Computed values

Mg2ZnTeO6 (space group R3), hole carriers | r2SCAN + spin-orbit coupling | Seebeck coefficient at 600 K (doping 1e+18 per cm³): 822 μV/K | Seebeck coefficient at 600 K (doping 1e+19 per cm³): 624 μV/K | Seebeck coefficient at 600 K (doping 1e+20 per cm³): 426 μV/K | Seebeck coefficient at 600 K (doping 1e+21 per cm³): 232 μV/K
BaCa2As2 (space group P-3m1), electrons | r2SCAN + spin-orbit coupling | Seebeck coefficient at 600 K (doping 1e+18 per cm³): -624 μV/K | Seebeck coefficient at 600 K (doping 1e+19 per cm³): -426 μV/K | Seebeck coefficient at 600 K (doping 1e+20 per cm³): -234 μV/K | Seebeck coefficient at 600 K (doping 1e+21 per cm³): -81 μV/K
PbBi4Te7 (space group P-3m1), hole carriers | HSE06 + spin-orbit coupling | Seebeck coefficient at 600 K (doping 1e+19 per cm³): 103 μV/K | Seebeck coefficient at 600 K (doping 1e+20 per cm³): 163 μV/K
half-Heusler NbIrGe (space group F-43m), free carriers (electrons) | r2SCAN + spin-orbit coupling (remark: The undoped crystal's own electrons and holes change the coefficient by 10 μV/K or more up to 10¹⁸ per cm³ at 900 K, and the second set's often at heavier doping and lower temperature too. Those values hang on the gap, and on giving electrons and holes the same relaxation time. HSE06 gives these bands a gap of 1.27 eV) | Seebeck coefficient at 600 K (doping 1e+18 per cm³): -520 μV/K | Seebeck coefficient at 600 K (doping 1e+19 per cm³): -325 μV/K | Seebeck coefficient at 600 K (doping 1e+20 per cm³): -148 μV/K | Seebeck coefficient at 600 K (doping 1e+21 per cm³): -57 μV/K
AlTaO4 (space group C2/m), free carriers (electrons) | HSE06 + spin-orbit coupling | Seebeck coefficient at 600 K (doping 1e+18 per cm³): -693 μV/K | Seebeck coefficient at 600 K (doping 1e+19 per cm³): -495 μV/K | Seebeck coefficient at 600 K (doping 1e+20 per cm³): -298 μV/K | Seebeck coefficient at 600 K (doping 1e+21 per cm³): -113 μV/K
RbSc3F10 (space group Pmma), hole carriers | HSE06 + spin-orbit coupling | Seebeck coefficient at 600 K (doping 1e+18 per cm³): 794 μV/K | Seebeck coefficient at 600 K (doping 1e+19 per cm³): 596 μV/K | Seebeck coefficient at 600 K (doping 1e+20 per cm³): 397 μV/K | Seebeck coefficient at 600 K (doping 1e+21 per cm³): 192 μV/K
HoPtBi (space group F-43m), electrons | r2SCAN + spin-orbit coupling (remark: The undoped crystal's own electrons and holes change the coefficient by 10 μV/K or more up to 10¹⁹ per cm³ at 300 K, up to 10²⁰ at 600 K and up to 10²⁰ at 900 K, and the second set's often at heavier doping and lower temperature too. Those values hang on the overlap, and on giving electrons and holes the same relaxation time. In the DFT code and without spin-orbit coupling, HSE06 gives these bands no gap) | Seebeck coefficient at 600 K (doping 1e+18 per cm³): -62 μV/K | Seebeck coefficient at 600 K (doping 1e+19 per cm³): -73 μV/K | Seebeck coefficient at 600 K (doping 1e+20 per cm³): -106 μV/K | Seebeck coefficient at 600 K (doping 1e+21 per cm³): -67 μV/K
CsNa2Be6(BO3)5 (space group C2), hole carriers | r2SCAN + spin-orbit coupling (remark: The holes are so heavy that they may hop rather than move in bands, which the calculation assumes) | Seebeck coefficient at 600 K (doping 1e+18 per cm³): 804 μV/K | Seebeck coefficient at 600 K (doping 1e+19 per cm³): 606 μV/K | Seebeck coefficient at 600 K (doping 1e+20 per cm³): 408 μV/K | Seebeck coefficient at 600 K (doping 1e+21 per cm³): 209 μV/K
ordered BaTe0.5Se0.5 (space group Pmmn), free carriers (electrons) | r2SCAN + spin-orbit coupling | Seebeck coefficient at 600 K (doping 1e+18 per cm³): -584 μV/K | Seebeck coefficient at 600 K (doping 1e+19 per cm³): -386 μV/K | Seebeck coefficient at 600 K (doping 1e+20 per cm³): -198 μV/K | Seebeck coefficient at 600 K (doping 1e+21 per cm³): -61 μV/K
RhPS4 (space group P-1), hole carriers | r2SCAN + spin-orbit coupling (remark: The undoped crystal's own electrons and holes change the coefficient by 10 μV/K or more up to 10¹⁸ per cm³ at 900 K, and the second set's often at heavier doping and lower temperature too. Those values hang on the gap, and on giving electrons and holes the same relaxation time. r2SCAN usually makes a gap too narrow. HSE06 gives these bands a gap of 2.11 eV) | Seebeck coefficient at 600 K (doping 1e+18 per cm³): 757 μV/K | Seebeck coefficient at 600 K (doping 1e+19 per cm³): 559 μV/K | Seebeck coefficient at 600 K (doping 1e+20 per cm³): 361 μV/K | Seebeck coefficient at 600 K (doping 1e+21 per cm³): 167 μV/K
BaY2F8 (space group C2/m), hole carriers | r2SCAN + spin-orbit coupling (remark: The holes are so heavy that they may hop rather than move in bands, which the calculation assumes) | Seebeck coefficient at 600 K (doping 1e+18 per cm³): 811 μV/K | Seebeck coefficient at 600 K (doping 1e+19 per cm³): 613 μV/K | Seebeck coefficient at 600 K (doping 1e+20 per cm³): 414 μV/K | Seebeck coefficient at 600 K (doping 1e+21 per cm³): 215 μV/K
HgGa4As4Se (space group R3m), free carriers (electrons) | r2SCAN + spin-orbit coupling (remark: The undoped crystal's own electrons and holes change the coefficient by 10 μV/K or more up to 10¹⁸ per cm³ at 900 K, and the second set's often at heavier doping and lower temperature too. Those values hang on the gap, and on giving electrons and holes the same relaxation time. r2SCAN usually makes a gap too narrow. HSE06 gives these bands a gap of 0.90 eV) | Seebeck coefficient at 600 K (doping 1e+18 per cm³): -207 μV/K | Seebeck coefficient at 600 K (doping 1e+19 per cm³): -79 μV/K
Li2IrGa (space group F-43m), free carriers (electrons) | r2SCAN + spin-orbit coupling (remark: The undoped crystal's own electrons and holes change the coefficient by 10 μV/K or more up to 10²¹ per cm³ at 300 K, up to 10²¹ at 600 K and up to 10²¹ at 900 K, and the second set's often at heavier doping and lower temperature too. Those values hang on the overlap, and on giving electrons and holes the same relaxation time. HSE06 gives these bands no gap) | Seebeck coefficient at 600 K (doping 1e+18 per cm³): -9 μV/K | Seebeck coefficient at 600 K (doping 1e+19 per cm³): -9 μV/K | Seebeck coefficient at 600 K (doping 1e+20 per cm³): -9 μV/K | Seebeck coefficient at 600 K (doping 1e+21 per cm³): -8 μV/K
plumboselite (Pb3O2(SeO3)), free carriers (electrons) | r2SCAN + spin-orbit coupling | Seebeck coefficient at 600 K (doping 1e+18 per cm³): -607 μV/K | Seebeck coefficient at 600 K (doping 1e+19 per cm³): -412 μV/K | Seebeck coefficient at 600 K (doping 1e+20 per cm³): -240 μV/K | Seebeck coefficient at 600 K (doping 1e+21 per cm³): -116 μV/K
BaSrMgAsP (space group Cmc21), free carriers (electrons) | r2SCAN + spin-orbit coupling | Seebeck coefficient at 600 K (doping 1e+18 per cm³): -491 μV/K | Seebeck coefficient at 600 K (doping 1e+19 per cm³): -296 μV/K | Seebeck coefficient at 600 K (doping 1e+20 per cm³): -127 μV/K | Seebeck coefficient at 600 K (doping 1e+21 per cm³): -61 μV/K
BaHgS2 (space group Pmc21), hole carriers | r2SCAN + spin-orbit coupling | Seebeck coefficient at 600 K (doping 1e+18 per cm³): 696 μV/K | Seebeck coefficient at 600 K (doping 1e+19 per cm³): 498 μV/K | Seebeck coefficient at 600 K (doping 1e+20 per cm³): 302 μV/K | Seebeck coefficient at 600 K (doping 1e+21 per cm³): 114 μV/K
CaGa2O4 (space group Pna21), free carriers (electrons) | r2SCAN + spin-orbit coupling | Seebeck coefficient at 600 K (doping 1e+18 per cm³): -457 μV/K | Seebeck coefficient at 600 K (doping 1e+19 per cm³): -263 μV/K | Seebeck coefficient at 600 K (doping 1e+20 per cm³): -100 μV/K
HgVO3 (space group P-1), hole carriers | r2SCAN + spin-orbit coupling | Seebeck coefficient at 600 K (doping 1e+18 per cm³): 665 μV/K | Seebeck coefficient at 600 K (doping 1e+19 per cm³): 466 μV/K | Seebeck coefficient at 600 K (doping 1e+20 per cm³): 269 μV/K | Seebeck coefficient at 600 K (doping 1e+21 per cm³): 90 μV/K
ordered Mg0.6Hg0.4Se (space group I-4m2), free carriers (electrons) | HSE06 + spin-orbit coupling | Seebeck coefficient at 600 K (doping 1e+18 per cm³): -352 μV/K | Seebeck coefficient at 600 K (doping 1e+19 per cm³): -170 μV/K | Seebeck coefficient at 600 K (doping 1e+20 per cm³): -52 μV/K
Rb2TeSe4 (space group C2/m), free carriers (electrons) | r2SCAN + spin-orbit coupling (remark: The undoped crystal's own electrons and holes change the coefficient by 10 μV/K or more up to 10¹⁸ per cm³ at 900 K, and the second set's often at heavier doping and lower temperature too. Those values hang on the gap, and on giving electrons and holes the same relaxation time. r2SCAN usually makes a gap too narrow. HSE06 gives these bands a gap of 1.62 eV) | Seebeck coefficient at 600 K (doping 1e+18 per cm³): -633 μV/K | Seebeck coefficient at 600 K (doping 1e+19 per cm³): -436 μV/K | Seebeck coefficient at 600 K (doping 1e+20 per cm³): -244 μV/K | Seebeck coefficient at 600 K (doping 1e+21 per cm³): -99 μV/K
BPSe4 (space group I-4), hole carriers | r2SCAN + spin-orbit coupling | Seebeck coefficient at 600 K (doping 1e+18 per cm³): 529 μV/K | Seebeck coefficient at 600 K (doping 1e+19 per cm³): 335 μV/K | Seebeck coefficient at 600 K (doping 1e+20 per cm³): 177 μV/K | Seebeck coefficient at 600 K (doping 1e+21 per cm³): 112 μV/K
Ca4Bi2O (space group I4/mmm), hole carriers | r2SCAN + spin-orbit coupling (remark: The undoped crystal's own electrons and holes change the coefficient by 10 μV/K or more up to 10¹⁸ per cm³ at 900 K, and the second set's often at heavier doping and lower temperature too. Those values hang on the gap, and on giving electrons and holes the same relaxation time. r2SCAN usually makes a gap too narrow. HSE06 gives these bands a gap of 0.87 eV) | Seebeck coefficient at 600 K (doping 1e+18 per cm³): 476 μV/K | Seebeck coefficient at 600 K (doping 1e+19 per cm³): 284 μV/K | Seebeck coefficient at 600 K (doping 1e+20 per cm³): 119 μV/K
CaLaAl3O7 (space group P21), free carriers (electrons) | HSE06 + spin-orbit coupling | Seebeck coefficient at 600 K (doping 1e+18 per cm³): -497 μV/K | Seebeck coefficient at 600 K (doping 1e+19 per cm³): -301 μV/K | Seebeck coefficient at 600 K (doping 1e+20 per cm³): -124 μV/K
AgPdO2 (space group P2/m), hole carriers | r2SCAN + spin-orbit coupling (remark: The undoped crystal's own electrons and holes change the coefficient by 10 μV/K or more up to 10¹⁸ per cm³ at 300 K, up to 10²⁰ at 600 K and up to 10²¹ at 900 K, and the second set's often at heavier doping and lower temperature too. Those values, of which some even have their sign reversed, hang on the gap, and on giving electrons and holes the same relaxation time. r2SCAN usually makes a gap too narrow. HSE06 gives these bands a gap of 1.23 eV) | Seebeck coefficient at 600 K (doping 1e+18 per cm³): -116 μV/K | Seebeck coefficient at 600 K (doping 1e+19 per cm³): -43 μV/K | Seebeck coefficient at 600 K (doping 1e+20 per cm³): 252 μV/K | Seebeck coefficient at 600 K (doping 1e+21 per cm³): 130 μV/K